| compound | space group | system | method | remark | result |
|---|---|---|---|---|---|
| Li2CuF6 | Pnnm | - | r²SCAN | - | field gradient Vzz (Li) -0.066 ×10²¹ V/m²; field gradient's asymmetry (Li) 0.67; quadrupole coupling size (Li) 0.064 MHz; highest NQR line (Li) 0.034 MHz; field gradient Vzz (Cu) 12.0 ×10²¹ V/m²; field gradient's asymmetry (Cu) 0.06 |
| Sr2MgSb2 | Cmc2_1 | - | r²SCAN+rVV10 | - | distance to the next valence band 0.00 eV |
| Ca2Ir2ZnSn3 | Cm | - | r²SCAN | - | mean Bader charge (Ca) 1.40 e; mean Bader charge (Ir) -1.59 e; mean Bader charge (Zn) 0.09 e; mean Bader charge (Sn) 0.10 e |
| CuZn2InSe4 | I-42m | - | r²SCAN | - | formation energy -0.7 eV per atom |
| Y4RuGe8 | Pmm2 | recoil-free γ-ray resonance absorption by ruthenium-99 | r²SCAN | - | isomer shift against Ru metal (Ru) -0.30 mm/s; quadrupole coupling (Ru) 0.28 mm/s; field gradient Vzz (Ru) 3.66 ×10²¹ V/m²; field gradient's asymmetry (Ru) 0.18 |
| ZnGa6Al2 | P-6m2 | - | r²SCAN | - | volume 17 Å³ per atom |
| TlBa2YO5 | Cmc21 | - | r²SCAN | - | nearest neighbours (Tl–O) 2.12 Å; nearest neighbours (Y–O) 2.22 Å; nearest neighbours (Ba–O) 2.59 Å |
| wadsleyite (Mg2SiO4) | - | Si-on-Mg antisite, Wyckoff position 8g (0.25, 0.63, 0.25) | HSE | further charges may be stable | transition level above valence band (+2/0) 4.66 eV; transition level below conduction band (+2/0) 1.97 eV |